Calculated properties

rhombohedral CsCuF₆ [R3̄] / r2SCAN / B0 16 GPa
MnCo2 [P-3m1] / r2SCAN + spin-orbit coupling / MAE per unit volume 1.85 MJ/m³ / magneto-crystalline anisotropy energy E_MCA 0.14 meV per magnetic atom / magnetic anisotropy field HK 2.0 T / dimensionless magnetic hardness (κ) 0.64 / theoretical maximum energy product 1117 kJ/m³ / spin magnetisation 2.37 T
GdVO4 [I41/a], (001) surface, 5.6 Å film / BEEF-vdW / VBM depth below vacuum 7.47 eV
monoclinic Mg₂VCl₆ [C2/m] / r2SCAN+U+rVV10 / lattice strain on going from bulk to free-standing monolayer 0.0 % / bulk layer spacing d 5.83 Å / shortest distance between atoms in adjacent layers 3.71 Å
triclinic CaTiS₃ (calcium titanium sulfide) [P1] / r2SCAN / Pugh ratio (K/G) 1.97 / compressional wave velocity 4.81 km/s / S-wave velocity VS 2.65 km/s / average sound velocity 2.95 km/s / θD 307 K / minimal lattice thermal conductivity (k_min) 0.69 W/(m K)
monoclinic LaP₂ (lanthanum diphosphide) [P2₁/c] / r2SCAN + spin-orbit coupling / VB spin splitting 0.00 meV / spin-splitting parameter α of the valence band 0.00 eV Å / spin-orbit-induced spin splitting in the conduction band 0.00 meV / conduction-band spin-splitting coefficient α 0.00 eV Å
Sc5Co4Ni [P4/mmm] / r2SCAN / orbital-resolved DOS at EF for Sc 3d (eV⁻¹ per Sc atom) 0.31 / orbital-resolved DOS at EF for Co 3d (eV⁻¹ per Co atom) 0.14 / orbital-resolved DOS at EF for Ni 3d (eV⁻¹ per Ni atom) 0.27
AgCd2AlS4 [I-42m] / r2SCAN / orientation-averaged linear expansion coefficient α(300 K) 5.3 ppm/K / mean CLTE, 300 K to 1000 K 6.1 ppm/K / mean linear CTE at 300 K (full QHA) 5.5 ppm/K / average Gruneisen parameter at 300 K 0.63 / thermal pressure slope αV·KT at 300 K 1.0 MPa/K / relative volume increase due to zero-point motion 0.47 % of volume
tetragonal LaIrAl₅ [P4/mmm] / r2SCAN / average La Bader charge 0.97 e / average Ir Bader charge -4.99 e / average Al Bader charge 0.80 e
orthorhombic BaTe₅ [Cmmm] / r2SCAN+rVV10 / interband contribution to ε2 at 0.5 eV 33 / interband contribution to ε2 at 0.75 eV 34 / interband contribution to ε2 at 1 eV 32 / interband contribution to ε2 at 1.25 eV 33 / interband contribution to ε2 at 1.5 eV 42 / interband contribution to ε2 at 2 eV 23
monoclinic MgTi₄Se₈ [C2/m] / r2SCAN / average Mg Bader charge 1.68 e / average Ti Bader charge 1.67 e / average Se Bader charge -1.05 e
monoclinic KInPo [P2₁/m] / PET-MAD-S 1.6 (machine-learned potential) / lowest zone-centre optic mode frequency (negative when imaginary) 34.66 cm-1
TiTa2Nb [P4/mmm] / r2SCAN / width of the hyperbolic region 0.00 eV / average interband contribution to Im(ε) in the 800–2500 nm range 44
tetragonal IrGa₃ [P4₂/mnm] / r2SCAN (remark: has imaginary modes; without LO-TO splitting) / top zone-centre optical mode 304 cm-1
β-Cu2HgI4 [I-42m] / r2SCAN and r2SCAN+rVV10 (remark: signs depend on the cell's orientation) / r41 Pockels coefficient 12.7 pm/V / r63 Pockels coefficient 12.1 pm/V
monoclinic Mg₂ZnS₃ [Cc], valence-band holes / HSE06 + spin-orbit coupling / maximum PF/τ at 300 K 22 ×10¹⁰ W/(m K² s) / maximum PF/τ at 600 K 52 ×10¹⁰ W/(m K² s) / maximum PF/τ at 900 K 71 ×10¹⁰ W/(m K² s)
trigonal K₃Mo(PO₄)₂ [P3̄m1] / r2SCAN+U / me* (∥ ab) 1.8 m0
monoclinic Pd₈BiTe₂ [C2/m] / r2SCAN / interband contribution to ε2 at 0.5 eV 76 / interband contribution to ε2 at 0.75 eV 63 / interband contribution to ε2 at 1 eV 48 / interband contribution to ε2 at 1.25 eV 36 / interband contribution to ε2 at 1.5 eV 28 / interband contribution to ε2 at 2 eV 18
La4AuGeN [Cmcm] / r2SCAN / volume-normalized absorption cross section of a small nanosphere in water (400–700 nm) 19 μm²/μm³ / volume-normalized absorption cross section of a small nanosphere in water (700–1350 nm) 5.6 μm²/μm³
Rh3Pd2Pt3 [C2/m] / r2SCAN + spin-orbit coupling / MAE per unit volume 5.80 MJ/m³ / magneto-crystalline anisotropy energy E_MCA 1.4 meV per magnetic atom / magnetic anisotropy field HK 37 T / dimensionless magnetic hardness (κ) 6.89 / spin magnetisation 0.39 T
orthorhombic B₄AlP₃As₂ [Imm2] / GFN1-xTB (tight binding) / average volume per atom 14.0 Å3/atom
calcium magnesium disilicate diopside, ion: Mn2+, site: Ca / r2SCAN+U, scaled to measurement / r²SCAN+U emission energy Eem of Mn²⁺ 2.13 eV
Mn₂Au(001)/Ca₃Ti₂O₇(100) stack / r2SCAN+rVV10 (remark: this method failed a lab check: work of separation) / separation work 1.20 J m-2
MgVP2O7 [P-1] / r2SCAN+U / B0 86 GPa
hexagonal Ba₃Rh(CN)₃ [P6₃/m] / HSE06 + spin-orbit coupling / intrinsic σ/τ along the a axis at 600 K 0.00078 ×10¹⁸ per Ω m s / intrinsic σ/τ along the a axis at 900 K 0.028 ×10¹⁸ per Ω m s / undoped electrical conductivity over relaxation time along the c axis at 600 K 0.00075 ×10¹⁸ per Ω m s / undoped electrical conductivity over relaxation time along the c axis at 900 K 0.029 ×10¹⁸ per Ω m s
DyAl2 [Fd-3m] / r2SCAN / plasma energy 3.64 eV / root-mean-square Fermi velocity 3.76 ×10⁵ m/s / product of resistivity and mean free path 16.9 ×10⁻¹⁶ Ω m²
rhombohedral Sc₃Ni₇Cu₂ [R3̄m] / r2SCAN / orbital-resolved DOS at EF for Sc 3d (eV⁻¹ per Sc atom) 0.50 / orbital-resolved DOS at EF for Ni 3d (eV⁻¹ per Ni atom) 0.70 / orbital-resolved DOS at EF for Cu 3d (eV⁻¹ per Cu atom) 0.11
rhombohedral InGa₄P₅ [R3m] / HSE06 / calculated bandgap energy 2.01 eV
tetragonal YSi₂(001)/InGaP₂(001) [zincblende (100)] stack / r2SCAN+rVV10 / shortest interatomic distance across the interface 2.51 Å / interfacial dipole -0.29 eV
tetragonal Ta₅WMo₄ [P4/mmm] / r2SCAN / average volume per atom 16.7 Å3/atom
Pd7AlGe2 [I4/mmm] / PBEsol / C33 238.4 GPa / C44 60.80 GPa / Poisson's ratio (Hill) 0.350 / isotropic aggregate VP 5.039 km/s / transverse sound velocity vt of the polycrystalline aggregate 2.422 km/s / Debye temperature (elastic) 326.4 K
orthorhombic TlVO₃ (thallium(I) metavanadate) [Pbcm] / r2SCAN / ε∞ (r2SCAN) 4.29